First-principles data

- orthorhombic PbZrO3 (lead zirconium oxide) (Amm2, orthorhombic): rev-vdW-DF2 volume of the unit cell 146.5 Å³, number of formula units Z 2, volume per atom 14.65 Å³
- hexagonal HfOsSi (hafnium osmium silicide) (P-62m, hexagonal): r²SCAN volume of the unit cell (Z = 3) 140.0 Å³, volume per atom 15.56 Å³